crystal	space group	system	theory	result
Pt2Ni5	C2/m	(001) surface, 11.3 Å film	PBEsol+DMFT	highest long-lived on-site d-electron moment in the paramagnetic (PM) phase 0.748 μ_B; largest equal-time local magnetic moment of any d shell 1.057 μ_B
FeB	P-6m2	-	PBEsol+DMFT	highest long-lived on-site d-electron moment in the paramagnetic (PM) phase 0.165 μ_B; largest equal-time local magnetic moment of any d shell 1.639 μ_B; quasiparticle mass enhancement factor m*/m_b 1.389
Bi2ZnTi6	P-62m	-	PBEsol+DMFT	highest long-lived on-site d-electron moment in the paramagnetic (PM) phase 0.223 μ_B; largest equal-time local magnetic moment of any d shell 1.713 μ_B; quasiparticle mass enhancement factor m*/m_b 1.291
PtPdSi	F-43m	-	PBEsol+DMFT	highest long-lived on-site d-electron moment in the paramagnetic (PM) phase 0.019 μ_B; largest equal-time local magnetic moment of any d shell 0.758 μ_B; quasiparticle mass enhancement factor m*/m_b 1.013
PtMnS4	C2/m	-	PBEsol+DMFT	highest long-lived on-site d-electron moment in the paramagnetic (PM) phase 3.239 μ_B; largest equal-time local magnetic moment of any d shell 3.462 μ_B
FeTa4Hf	C2/m	-	PBEsol+DMFT	highest long-lived on-site d-electron moment in the paramagnetic (PM) phase 0.351 μ_B; largest equal-time local magnetic moment of any d shell 1.818 μ_B; quasiparticle mass enhancement factor m*/m_b 1.126
Al3NiCo4	P4mm	-	PBEsol+DMFT	highest long-lived on-site d-electron moment in the paramagnetic (PM) phase 1.163 μ_B; largest equal-time local magnetic moment of any d shell 1.714 μ_B; quasiparticle mass enhancement factor m*/m_b 2.982
MoVN2	P-6m2	-	PBEsol+DMFT	highest long-lived on-site d-electron moment in the paramagnetic (PM) phase 0.147 μ_B; largest equal-time local magnetic moment of any d shell 1.702 μ_B; quasiparticle mass enhancement factor m*/m_b 1.186
CrTi4N4	I4/m	-	PBEsol+DMFT	highest long-lived on-site d-electron moment in the paramagnetic (PM) phase 0.914 μ_B; largest equal-time local magnetic moment of any d shell 2.157 μ_B; quasiparticle mass enhancement factor m*/m_b 1.628
NiMg7O8	P4/mmm	magnesium-site indium (In_{Mg}) (site 3 of 4), 1 in every 28 substituted	PBEsol+DMFT	highest long-lived on-site d-electron moment in the paramagnetic (PM) phase 1.899 μ_B; largest equal-time local magnetic moment of any d shell 1.927 μ_B
TiFe2Ga	Fm-3m	(110) surface, 8.1 Å film	PBEsol+DMFT	highest long-lived on-site d-electron moment in the paramagnetic (PM) phase 1.228 μ_B; largest equal-time local magnetic moment of any d shell 2.085 μ_B; quasiparticle mass enhancement factor m*/m_b 2.211